DFT results

AgCuMnCl6 (P-31c, no. 163) / r2SCAN+U / ΔE_hull: 34 meV per atom / Fermi-level density of states: 0.44 per eV per atom / unenhanced Sommerfeld coefficient γ: 9.45 mJ/(mol K²) / crystal density: 3.73 g/cc
Y2RuZn4 (P4/nmm) / r2SCAN / ΔE_hull: 0.0 meV per atom / crystal binding energy relative to isolated atoms: 3.35 eV atom⁻¹ / Fermi-level density of states: 0.13 per eV per atom / unenhanced Sommerfeld coefficient γ: 2.24 mJ/(mol K²) / crystal density: 7.12 g/cc
CaNi2Si3 (Cmcm) / r2SCAN / ΔE_hull: 71 meV per atom / crystal binding energy relative to isolated atoms: 4.74 eV atom⁻¹ / Fermi-level density of states: 0.22 per eV per atom / unenhanced Sommerfeld coefficient γ: 3.12 mJ/(mol K²) / crystal density: 4.56 g/cc
Ba2Sr2Au (P4/mmm, no. 123) / r2SCAN / ΔE_hull: 14 meV per atom / crystal binding energy relative to isolated atoms: 2.57 eV atom⁻¹ / Fermi-level density of states: 0.84 per eV per atom / unenhanced Sommerfeld coefficient γ: 9.90 mJ/(mol K²) / crystal density: 4.18 g/cc / formation enthalpy with spin-orbit coupling: -0.350 eV atom⁻¹
LaCoGa6 (P4/mmm, no. 123) / r2SCAN / ΔE_hull: 15 meV per atom / crystal binding energy relative to isolated atoms: 3.64 eV atom⁻¹ / Fermi-level density of states: 0.38 per eV per atom / unenhanced Sommerfeld coefficient γ: 7.20 mJ/(mol K²) / crystal density: 7.15 g/cc
Sc2PdAl (P4/mmm, no. 123) / r2SCAN / ΔE_hull: 19 meV per atom / crystal binding energy relative to isolated atoms: 4.63 eV atom⁻¹ / Fermi-level density of states: 0.40 per eV per atom / unenhanced Sommerfeld coefficient γ: 3.80 mJ/(mol K²) / crystal density: 4.99 g/cc
MnScSe3 (R-3) / r2SCAN / ΔE_hull: 96 meV per atom / crystal binding energy relative to isolated atoms: 4.25 eV atom⁻¹ / Fermi-level density of states: 0.37 per eV per atom / unenhanced Sommerfeld coefficient γ: 4.30 mJ/(mol K²) / crystal density: 4.94 g/cc
Zr2TaPd9 (P4/mmm, no. 123) / r2SCAN / ΔE_hull: 86 meV per atom / crystal binding energy relative to isolated atoms: 5.33 eV atom⁻¹ / Fermi-level density of states: 0.65 per eV per atom / unenhanced Sommerfeld coefficient γ: 18.2 mJ/(mol K²) / crystal density: 11.61 g/cc / formation enthalpy with spin-orbit coupling: -0.640 eV atom⁻¹